{"formula": "ZnNi2Ge3", "sg": "C2221", "xc": "r²SCAN", "conventional cell volume [Å³]": 343.4, "number of formula units Z": 4, "volume per atom [Å³]": 14.31}
{"formula": "ZnNa2Te2", "sg": "P21/c", "xc": "LDA", "conventional cell volume (20 atoms) [Å³]": 547.1}
{"formula": "Mn4CoP", "sg": "P4/mcc", "xc": "GGA-PBE", "conventional cell volume (Z = 2) [Å³]": 130.2}
{"formula": "TiHfS4", "sg": "P2/m", "xc": "PBE+D3(BJ)", "conventional cell volume [Å³]": 118.7, "number of formula units Z": 1}
{"formula": "P2BrCl7", "sg": "Cm", "xc": "r2SCAN+D4", "conventional cell volume [Å³]": 610.4, "number of formula units Z": 2, "volume per atom [Å³]": 30.52}
{"formula": "Mo (molybdenum)", "sg": "Im-3m", "xc": "PET-OMat-S (machine-learned potential)", "conventional cell volume [Å³]": 31.58, "number of atoms in the cell": 2}
{"formula": "CuY", "sg": "Pm-3m", "xc": "optB86b-vdW", "conventional cell volume (Z = 1) [Å³]": 41.00}
{"formula": "Sn2PbCaO6", "sg": "I-42m", "xc": "GGA-PBE", "conventional cell volume [Å³]": 269.8, "number of formula units Z": 2, "volume per atom [Å³]": 13.49}
{"formula": "Cu2HgPbS3Se", "sg": "Cm", "xc": "r²SCAN", "conventional cell volume [Å³]": 368.2, "number of atoms in the cell": 16}
{"formula": "Al5ZrTi2", "sg": "I4/mmm", "xc": "r²SCAN", "conventional cell volume (16 atoms) [Å³]": 265.5, "volume per atom [Å³]": 16.59}
{"formula": "Mg7Ba6", "sg": "R-3m", "xc": "r²SCAN", "conventional cell volume (hexagonal axes) [Å³]": 1525, "number of formula units Z": 3}
{"formula": "Co2RuV", "sg": "P4/mmm", "xc": "SOGGA", "conventional cell volume (4 atoms) [Å³]": 45.20, "volume per atom [Å³]": 11.30}